Zn6InGa8 (R-3) was studied in DFT-r2SCAN, where its unscreened Drude plasma frequency ħω_p equals 6.68 eV, its lowest of the three principal unscreened plasma energies equals 5.24 eV, its position of the lowest plasmon resonance equals 13.09 eV, its −ε1/ε2 at 633 nm equals 1.2, its percentage of solar radiation absorbed by an opaque slab equals 15 % and its VLT (10 nm film) equals 9 %.

tetragonal GaNiMn2 was studied in DFT-r2SCAN, where its unscreened Drude plasma frequency ħω_p equals 3.09 eV, its position of the lowest plasmon resonance equals 16.38 eV, its percentage of solar radiation absorbed by an opaque slab equals 46 %, its VLT (10 nm film) equals 22 %, its width of the photon-energy range with hyperbolic dispersion equals 0.00 eV and its interband ε2 averaged over 800–2500 nm equals 28.

Within DFT-r2SCAN, IrYAs (P-62m) is found to have an unscreened Drude plasma frequency ħω_p of 2.59 eV, a lowest of the three principal unscreened plasma energies of 1.53 eV, a position of the lowest plasmon resonance of 18.45 eV, a percentage of solar radiation absorbed by an opaque slab of 51 %, a VLT (10 nm film) of 30 % and a width of the photon-energy range with hyperbolic dispersion of 0.00 eV.

Within DFT-r2SCAN, In3Au2La2 (C2/m) is found to have an unscreened Drude plasma frequency ħω_p of 3.69 eV, a lowest of the three principal unscreened plasma energies of 3.42 eV, a position of the lowest plasmon resonance of 11.79 eV, a −ε1/ε2 at 633 nm of 0.30, a percentage of solar radiation absorbed by an opaque slab of 39 % and a VLT (10 nm film) of 27 %.